First-principles data

Calculations on electrons in the conduction band of orthorhombic Ga₂SnSe₄ (#66) with HSE06+SOC yield a 600 K Seebeck coefficient when doped to 1e+18 carriers per cubic centimeter of -634 μV K⁻¹, a 600 K Seebeck coefficient when doped to 1e+19 carriers per cubic centimeter of -436 μV K⁻¹, a 600 K Seebeck coefficient when doped to 1e+20 carriers per cubic centimeter of -248 μV K⁻¹ and a 600 K Seebeck coefficient when doped to 1e+21 carriers per cubic centimeter of -98 μV K⁻¹.
With r²SCAN+rVV10, we obtain for P63/mmc V2AlC(0001) on Cmcm NbB(001) a W_sep of 4.54 J m⁻², a d_min (film–substrate) of 2.16 angstrom and a work function difference (film minus the substrate) of 1.44 eV.
With r²SCAN+rVV10, we obtain for hexagonal Hg₃AsSe₄Br (#186) a % change in a per 1% change in cell volume of 0.09 and a per cent change in c-axis length for a unit-cell volume change of 1 per cent of 0.82.
Calculations on Rb₂S₅ (001) covered by AlB2-type YSi₂ (11-20) with r²SCAN+rVV10 (remark: this method failed a lab check: work of separation) yield a W_sep of 0.81 J m⁻².